Computed values

KLu$_2$F$_7$ (Cmmm) by DFT (r2SCAN) => unit-cell volume (20 atoms) 321.2 Å³